Calculated properties

MgCdCl4 (#10) | HSE06+D3 | theoretical min. direct gap: 5.37 eV | ρ_calc: 3.35 g/cc | signed distance to the hull of all other phases (positive above): 11 meV per atom
SmBi3O6 (#146) | HSE06 (remark: 4f levels left out) | theoretical min. direct gap: 3.55 eV | bandgap calculated with spin–orbit coupling (SOC): 2.99 eV
NaCd2AlSe4 (I-42m) | HSE06 | theoretical min. direct gap: 2.36 eV | bandgap calculated with spin–orbit coupling (SOC): 2.29 eV
rutile-type cobalt difluoride | HSE06+D3 (remark: D3 may have made this false) | theoretical min. direct gap: 5.03 eV